EuGe2VO7 [C2] was studied in HSE06, where its size of the largest magnetic moment inside any europium atomic sphere equals 5.93 μ_B and its size of the largest magnetic moment inside any vanadium atomic sphere equals 1.48 μ_B.
a-(HfO2)0.46(BaO)0.32(ZrO2)0.22 was studied in r2SCAN (remark: a learned potential made the glass), where its total dielectric constant (electronic + ionic) equals 16.8.
La3Mg3In8 [#71] was studied in r2SCAN, where its a-axis plasma energy equals 3.0 eV, its plasma frequency along the b axis equals 3.4 eV and its Drude plasma energy ħω_p in the c direction equals 2.5 eV.
Within r2SCAN, Ba3GeO5 [#215] is found to have a static k value of 16.